First-principles data

| Compound | Symmetry | Theory | Bare plasma frequency ωpl [eV] | Fermi velocity vF (rms) [×10⁵ m/s] | ρ·λ [×10⁻¹⁶ Ω m²] | Smallest intraband plasma frequency [eV] | Maximum plasma energy ħω_p [eV] | Resistivity scaling figure of merit ρλ for the best axis [×10⁻¹⁶ Ω m²] |
|---|---|---|---|---|---|---|---|---|
| BaPdGaAl | R3m | DFT-r2SCAN | 4.56 | 5.71 | 15.5 | 2.57 | 5.28 | 12.4 |